First-principles data

Compound; Symmetry; Method; Result
Ti₂MnRh₂PdGa₂; P-4m2; PBEsol; cell volume V (Z = 1) 108.5 Å³
Bi₂Ge₂Po₂Te₃; P3m1; r2SCAN+D4; conventional cell volume (9 atoms) 291.1 Å³
lutetium orthoaluminate (LuAlO₃); R3c; PBE+D3(BJ); unit cell volume (hexagonal axes, Z = 6) 305.1 Å³
Au₂WSiTe₅; P-1; r2SCAN+rVV10; "unit cell volume (36 atoms) 995.0 Å³; volume per atom 27.64 Å³"